DFT results

When rhodium-site silver in trigonal Cu<sub>2</sub>Rh (space group #164) (1 out of 9) is calculated with vdW-DF, the density of states within about 0.4 eV of the Fermi level is 0.687 states/eV per atom.